DFT results

[r2SCAN] Ti2AuN in No. 129: shear modulus = 82 GPa, E = 212 GPa
[r2SCAN] CaPd5Sn in No. 123: mean atomic volume = 18.0 A^3/atom
[r2SCAN] K2SrOsO6 in No. 87: CBM effective mass = 1.00 m_e
[HSE06] Fr2NiH4 in No. 139: mean atomic volume = 24.6 A^3/atom
[r2SCAN] Sc3HfGeSi7 in Pmm2: Sc 3d PDOS at EF (states/eV/Sc atom) = 0.45, Hf 5d PDOS at EF (states/eV/Hf atom) = 0.38, Ge 4s PDOS at EF (states/eV/Ge atom) = 0.013, Ge 4p PDOS at EF (states/eV/Ge atom) = 0.18, Si 3p PDOS at EF (states/eV/Si atom) = 0.19
[r2SCAN+rVV10] ordered Ba0.5Sr1.5Ni in No. 12: average Bader volume of Ba = 43.0 Å³, average Bader volume of Sr = 40.7 Å³, average Bader volume of Ni = 32.0 Å³
[r2SCAN] YPtSn in P-62m, (10-10) surface, 12.9 Å film: mean nearest-neighbor separation = 2.821 Å, geometric slab thickness excluding atomic radii = 11.33 Å, shortest interatomic distance = 2.720 Å
[r2SCAN+U shifted to the HSE06 gap] K2MnSi4O10 in No. 2: refractive index extrapolated to infinite wavelength = 1.55, electronic part of the relative permittivity (εel) = 2.40, refractive index at a wavelength of 589 nm = 1.56, zero-frequency electronic birefringence Δn(0) = 0.009, birefringence at 589 nm = 0.009, V-number = 67
[r2SCAN+rVV10] Ca2NiRh in No. 160: imaginary part of the interband dielectric function at 3 eV = 9.2, imaginary part of the interband dielectric function at 5 eV = 3.3
[r2SCAN+rVV10] Y2MnBBi in No. 64: total magnetic moment per atom = 0.34 μ_B/atom
[r2SCAN+U] Ag2UBr6 in No. 148: ΔEf = -1.10 eV atom⁻¹
[r2SCAN+U+rVV10 shifted to the HSE06 gap] vanadyl molybdate in No. 8: refractive index extrapolated to infinite wavelength = 2.57, electronic part of the relative permittivity (εel) = 6.61, refractive index at a wavelength of 589 nm = 2.54, zero-frequency electronic birefringence Δn(0) = 0.766, birefringence at 589 nm = 0.379, photon energy at which the direct absorption coefficient reaches 1 μm⁻¹ = 1.67 eV
[r2SCAN+rVV10] ScAlN2(100) [wurtzite (11-20)]/CdTe(110): separation work = 0.73 J/m2, minimum atom–atom distance between film and substrate = 2.18 Å, interface dipole potential = -1.76 eV
[r2SCAN shifted to the HSE06 gap] KNaSnF6 in No. 33: refractive index extrapolated to infinite wavelength = 1.38, electronic part of the relative permittivity (εel) = 1.90, refractive index at a wavelength of 589 nm = 1.39, zero-frequency electronic birefringence Δn(0) = 0.003, birefringence at 589 nm = 0.003, V-number = 93
[r2SCAN+rVV10] VPdS2 in No. 187: ΔEf = -0.90 eV atom⁻¹
[r2SCAN+U, with HSE06's ε∞] Ca2CoSi2O7 in P-421m: ω_max(Γ) with LO–TO splitting = 1090 1/cm
[r2SCAN+rVV10 with dielectric-dependent hybrid r2SCAN band edges] P-4m2 AlGaAs2(001) [zincblende (100)] on I-42d CdSnP2(100), fit 4 (remark: not checked against measurements): ΔEv (film relative to the substrate) = 0.05 eV, ΔEc (film relative to the substrate) = 0.62 eV
[r2SCAN+rVV10] Rb2InP in No. 38: hole effective mass along the c axis = 0.46 m_e, hole effective mass along the b axis = 1.1 m_e, mh* (∥ a) = 3.0 m_e
[r2SCAN] Zr6RuSi2 in No. 189, fixed Zr6RuGa2 cell: density of electronic states g(E) within roughly 0.2 eV on either side of the Fermi level = 0.958 states/eV per atom, arithmetic mean of the Voigt and Reuss shear moduli = 55.94 GPa, aggregate Young's modulus Y (VRH) = 143.9 GPa, stiffness matrix element C11 = 180.5 GPa, stiffness matrix element C12 = 56.35 GPa, stiffness matrix element C13 = 94.37 GPa
[r2SCAN] CaCrAs2 in R-3m: d ln M/d ln V = 0.85, bulk modulus B = 70.4 GPa
[r2SCAN] CaLa2Au6 in P6/mmm: average Bader volume of Ca = 14.2 Å³, average Bader volume of La = 21.4 Å³, average Bader volume of Au = 26.3 Å³
[r2SCAN] YNi4Ga6 in P-6m2: Y 4d PDOS at EF (states/eV/Y atom) = 0.66, Ni 3d PDOS at EF (states/eV/Ni atom) = 0.55, Ga 4s PDOS at EF (states/eV/Ga atom) = 0.058, Ga 4p PDOS at EF (states/eV/Ga atom) = 0.25
[r2SCAN+rVV10 shifted to the HSE06 gap] C3H8NO5P in No. 14: b-axis refractive index at 589 nm = 1.57, refractive index (589 nm, 32° from c) = 1.58, real part of the refractive index at 589 nm with the electric field 50° off the a axis = 1.60
[r2SCAN] TiPtGa2 in Cmcm: N(EF) = 0.40 per eV per atom